Ba₃Ga₂HfO₈ (#164)
functional: r²SCAN
theoretical smallest same-k valence-to-conduction gap with SOC: 4.54 eV

C₈H₁₂CdN₁₀O₂ (#9)
functional: r2SCAN+rVV10 shifted to the HSE06 gap
long-wavelength refractive index: 1.67
optical permittivity ε_opt: 2.78
refractive index at 589 nm: 1.69
static electronic birefringence: 0.211
double refraction for 589 nm light: 0.230
Abbe value: 39

BaAlSi₅O₂N₇ (#1)
functional: r²SCAN
remark: signs depend on the cell's orientation
Pockels tensor component r22 (electronic part): 0.46 pm/V
Pockels tensor component r33 (electronic part): -0.28 pm/V
Pockels tensor component r12 (electronic part): -0.45 pm/V
Pockels tensor component r11 (electronic part): -0.29 pm/V
Pockels tensor component r13 (electronic part): 0.41 pm/V
Pockels tensor component r61 (electronic part): -0.45 pm/V

SrCrNiAs₂ (#119)
functional: r²SCAN
number of electrons in occupied 4p states per As atom: 4.2
centroid of the occupied As 4p PDOS (E_F = 0): -3.60 eV

SrCaZnAsP (Cmc21), electrons
functional: HSE06 with spin–orbit coupling
900 K Seebeck coefficient when doped to 1e+18 carriers per cubic centimeter: -547 μV/K
900 K Seebeck coefficient when doped to 1e+19 carriers per cubic centimeter: -351 μV/K
900 K Seebeck coefficient when doped to 1e+20 carriers per cubic centimeter: -172 μV/K
900 K Seebeck coefficient when doped to 1e+21 carriers per cubic centimeter: -73 μV/K

Rb₂AgYCl₆ (#14)
functional: r2SCAN+rVV10
mean Bader charge on rubidium atoms: 0.88 e
mean Bader charge on silver atoms: 0.65 e
mean Bader charge on yttrium atoms: 2.16 e
mean Bader charge on chlorine atoms: -0.76 e

Sc₄BBr₅ (#12)
functional: r²SCAN
plasma frequency: 1.95 eV
root-mean-square Fermi velocity: 2.76 ×10⁵ m/s
ρ_0 × λ: 39.1 ×10⁻¹⁶ Ω m²
minimum unscreened plasma frequency: 0.49 eV
largest intraband plasma frequency: 3.20 eV
ρλ product along the best axis: 14.9 ×10⁻¹⁶ Ω m²

Li₂ZrWN₄ (#31)
functional: r²SCAN
m_e*: 1.20 m_e

perovskite RbCuF₃ (#140)
functional: r²SCAN
average volume per atom: 13.9 Å³ per atom

SrMg5Sb4 (P-3m1)
functional: r2SCAN+rVV10
Δa/a (%) per 1% ΔV/V: 0.31
axial strain ε_c (%) at a volume strain of 1%: 0.37

YAu₂O₄ (#15)
functional: r²SCAN
mean Bader atomic volume of yttrium: 12.2 Å^3
mean Bader atomic volume of gold: 16.0 Å^3
mean Bader atomic volume of oxygen: 11.4 Å^3

Sc₂Pt₆B (#225), at the lattice parameters of Sc₂Ni₆B
functional: LDA
DOS near E_F (about ±0.2 eV): 0.890 states/eV per atom

a-Si₀.₅₃Mg₀.₃₉La₀.₀₈O₁.₂₄₁N₀.₂₁₉
functional: r2SCAN+rVV10
remark: a learned potential made the glass
specific heat capacity in the harmonic approximation at 100 K: 0.237 kJ/(kg K)
specific heat capacity in the harmonic approximation at 150 K: 0.384 kJ/(kg K)
specific heat capacity in the harmonic approximation at 200 K: 0.506 kJ/(kg K)
specific heat capacity in the harmonic approximation at 250 K: 0.604 kJ/(kg K)
specific heat capacity in the harmonic approximation at room temperature: 0.683 kJ/(kg K)
specific heat capacity in the harmonic approximation at 400 K: 0.797 kJ/(kg K)

Cs2WO2S2 (C2/c), -2.25% biaxial strain in the (001) plane
functional: r²SCAN
average volume per atom: 28.4 Å³ per atom

MgSn4Te5 (R-3m)
functional: r2SCAN+rVV10
Mg-projected ⟨ω_ph⟩: 157 cm^-1
Sn-projected ⟨ω_ph⟩: 74 cm^-1
Te-projected ⟨ω_ph⟩: 85 cm^-1

Li₆FeCl₈ (#139)
functional: r2SCAN+U
E_hull: 2 meV atom⁻¹
ρ: 2.35 g cm⁻³

Sc₅AgSeS₇ (#160)
functional: DD-r2SCANH
theoretical VBM–CBM gap: 2.59 eV

C₆H₆CdN₁₀O₂S (#2)
functional: r2SCAN+rVV10
m_e*: 7.20 m_e

Ca2Au3As (Fmmm)
functional: r²SCAN
L* value: 77
a*: -4
CIE b*: 7
chroma C*: 8

VPt₆Sb (#123)
functional: r²SCAN
average interband ε₂ between 800 and 2500 nm: 39

CoAs₂O₄ (#84), temperature: 300 K
functional: r2SCAN+U
heat-carrier mean free path (median): 44 nm
thermal-conductivity-weighted median phonon group velocity: 2.6 km s⁻¹
median phonon scattering time for heat-carrying modes: 15 ps

SrTeSe₂ (#31)
functional: r2SCAN+rVV10
stiffness coefficient c44: 9.2 GPa
stiffness coefficient c55: 25.7 GPa
stiffness coefficient c66: 12.0 GPa

TiMnAuP (P4/nmm)
functional: r2SCAN+rVV10
remark: the magnetic order is undecided
highest magnetic moment on any atom: 2.02 μB
magnetization: 0.00 T
abs((N_↑ − N_↓)/(N_↑ + N_↓)) at E_F: 0.00 %
energy of the lowest non-ferromagnetic order relative to the ferromagnetic state: 0.0 meV per magnetic atom

CuAlS₂ (#8)
functional: rSCAN
theoretical VBM–CBM gap: 0.19 eV
experimental value: CuAlS2 (chalcopyrite, I-42d): band gap = 3.49 eV (300 K, direct, electroreflectance)

C₆H₄BrCu₂N₅ (#9)
functional: r2SCAN+rVV10
stiffness coefficient c46: 3.6 GPa

BaRuGa2Al (P4/mmm)
functional: r²SCAN
nearest-neighbour Ru–Al distance: 2.40 angstrom
nearest-neighbour Ru–Ga distance: 2.42 angstrom
nearest-neighbour Ba–Ga distance: 3.41 angstrom

Mg2Ga2Se2S3 (P-3m1), electrons
functional: HSE06 with spin–orbit coupling
600 K Seebeck coefficient when doped to 1e+18 carriers per cubic centimeter: -394 μV/K
600 K Seebeck coefficient when doped to 1e+19 carriers per cubic centimeter: -209 μV/K
600 K Seebeck coefficient when doped to 1e+20 carriers per cubic centimeter: -107 μV/K

Na₅Hf₂F₁₃ (#12), Fᵢ
functional: HSE06
remark: further charges may be stable
(+/0) charge transition level above the VBM: 0.91 eV
(+/0) charge transition level below the CBM: 8.11 eV
(0/−) charge transition level above the VBM: 1.76 eV
(0/−) charge transition level below the CBM: 7.26 eV

K₂CdZn₂S₄ (#12)
functional: r²SCAN
electron m* (∥ b): 0.27 m_e
effective mass of electrons at an angle of 4° to [101̄]: 0.28 m_e
electron mass 26° off the ab-plane normal: 0.31 m_e

Zr₃InN (#2)
functional: r²SCAN
mean Bader charge on zirconium atoms: 1.02 e
mean Bader charge on indium atoms: -1.09 e
mean Bader charge on nitrogen atoms: -1.96 e

Cs₂MnW₃O₁₂ (#166)
functional: r2SCAN+U
magnetization: 0.13 T

Zr₂Ni₃Si (#194)
functional: r²SCAN
interband ε_2 at 3 eV: 17
interband ε_2 at 5 eV: 9.6